Simulation summary

r2SCAN predicts that MnNi3Cr8O16 (space group Pmm2) (remark: another spin order may be lower) has a net moment of 3.00 μB per formula unit.
r2SCAN gives Ni5Au4Ga6 (space group No. 139) a net moment of 0.00 μB per formula unit.
r2SCAN predicts that Ca3(PO4)2 (space group No. 14) has a net moment of 0.00 μB per formula unit.
r2SCAN+rVV10 predicts that HgGeTe (space group No. 156) has a net moment of 0.00 μB per formula unit.
r2SCAN predicts that BaSrC4 (space group No. 5) has a net moment of 0.00 μB per formula unit.
r2SCAN+rVV10 gives brucite (Mg(OH)2) a net moment of 0.00 μB per formula unit.
r2SCAN predicts that NiPd (space group No. 166) (remark: doubtful) has a net moment of 1.14 μB per formula unit.
r2SCAN predicts that EuNi2B2C (space group No. 139) has a net moment of 0.00 μB per formula unit.
r2SCAN+rVV10 predicts that Ga3SbBr6 (space group No. 4) has a net moment of 0.00 μB per formula unit.
r2SCAN gives KCuFe2Se4 (space group No. 3) a net moment of 0.00 μB per formula unit.
r2SCAN gives BaPt4Si2 (space group P4/mmm) a net moment of 0.00 μB per formula unit.
r2SCAN predicts that Ag2CoAl3 (space group No. 123) (remark: another spin order may be lower) has a net moment of 0.81 μB per formula unit.
LDA predicts that CrTiHfN3 (space group No. 44) (remark: another spin order may be lower) has a net moment of 1.99 μB per formula unit.
LDA gives K2UF6 (space group No. 189) (remark: other calculations of this phase find no net moment) a net moment of 2.00 μB per formula unit.
optB86b-vdW gives BiIrBr6 (space group No. 146) a net moment of 0.00 μB per formula unit.
r2SCAN predicts that Li2MnSiO4 (space group No. 31) has a net moment of 0.00 μB per formula unit.